DFT results

Be2Cd3Se4Te in Imm2 | GGA-PBEsol | cell volume (20 atoms): 487.9 Å³
In₂BSbAs₂ in Imm2 | GGA-PBEsol | unit cell volume (Z = 2): 294.6 Å³
Hf5CAs4 in R-3m | GGA-PBE | unit-cell volume (hexagonal axes, 30 atoms): 549.1 Å³
Ir₂TaYSb₂ in I-42d | r²SCAN | unit-cell volume (Z = 4): 513.6 Å³
PbPt₅Ge in P4/mmm | PET-OMAD-S (machine-learned potential) | unit cell volume (Z = 1): 116.3 Å³
CdCN₂ in R-3m | HSE06 | conventional cell volume (hexagonal axes, 12 atoms): 160.0 Å³ | volume per atom: 13.33 Å³
simple cubic Bi | r²SCAN | cell volume (1 atom): 34.35 Å³ | volume per atom: 34.35 Å³
Mg2SeTe in R-3m | r²SCAN | volume of the unit cell (hexagonal axes, 12 atoms): 280.3 Å³
GeBiSbTe4 in Pm | rev-vdW-DF2 | cell volume: 447.0 Å³ | number of atoms in the cell: 14
zinc-blende GeC in F-43m | r²SCAN | volume of the unit cell (Z = 4): 95.66 Å³
cubic K3Sb in Fm-3m | GGA-PBEsol | cell volume (16 atoms): 586.4 Å³
InKCs₂Br₂Cl₂ in P2/m | GGA-PBEsol | unit cell volume: 304.2 Å³ | number of atoms in the cell: 8 | volume per atom: 38.02 Å³